Simulation summary

MgCd₃Te₄ (#38) was studied in r²SCAN+rVV10, where its BTE-calculated LTC along the a axis at 300 K using r2SCAN equals 4.15 W m⁻¹ K⁻¹, its κph(300 K) parallel to b from the Peierls–Boltzmann equation at the r²SCAN level equals 3.69 W m⁻¹ K⁻¹, its c-axis κ_lat at 300 K from first-principles Boltzmann transport (r²SCAN) equals 3.93 W m⁻¹ K⁻¹, its phonon mean-free-path at a normalised accumulated thermal conductivity of 0.5 at 300 K (Peierls–Boltzmann equation, r²SCAN) equals 106.5 nm, its lattice contribution to the thermal conductivity at 300 K (directional average, single isotope per element, r2SCAN + BTE) equals 3.97 W m⁻¹ K⁻¹ and its fractional four-phonon contribution to the inverse lifetime of heat-carrying phonons at 300 K from Boltzmann transport theory at the r2SCAN level equals 31.2 %.
Within r²SCAN+rVV10, Cu₂Al₂TeSe₃ (#5) is found to have a BTE-calculated LTC along the a axis at 300 K using r2SCAN of 6.58 W m⁻¹ K⁻¹, a κph(300 K) parallel to b from the Peierls–Boltzmann equation at the r²SCAN level of 6.01 W m⁻¹ K⁻¹, a c-axis κ_lat at 300 K from first-principles Boltzmann transport (r²SCAN) of 6.39 W m⁻¹ K⁻¹, a phonon mean-free-path at a normalised accumulated thermal conductivity of 0.5 at 300 K (Peierls–Boltzmann equation, r²SCAN) of 175.1 nm, a lattice contribution to the thermal conductivity at 300 K (directional average, single isotope per element, r2SCAN + BTE) of 6.35 W m⁻¹ K⁻¹ and a r2SCAN+rVV10 four-phonon scattering fraction for heat-carrying modes at 300 K of 15.3 %.
rock salt ScN (#225) was studied in r²SCAN, where its BTE-calculated LTC along the a axis at 300 K using r2SCAN equals 39.38 W m⁻¹ K⁻¹, its κph(300 K) parallel to b from the Peierls–Boltzmann equation at the r²SCAN level equals 39.38 W m⁻¹ K⁻¹, its c-axis κ_lat at 300 K from first-principles Boltzmann transport (r²SCAN) equals 39.38 W m⁻¹ K⁻¹, its phonon mean-free-path at a normalised accumulated thermal conductivity of 0.5 at 300 K (Peierls–Boltzmann equation, r²SCAN) equals 46.1 nm, its lattice contribution to the thermal conductivity at 300 K (directional average, single isotope per element, r2SCAN + BTE) equals 39.40 W m⁻¹ K⁻¹ and its fractional four-phonon contribution to the inverse lifetime of heat-carrying phonons at 300 K from Boltzmann transport theory at the r2SCAN level equals 5.2 %. In experiments on it, the thermal conductivity is 27.9 W/(m K) (cubic).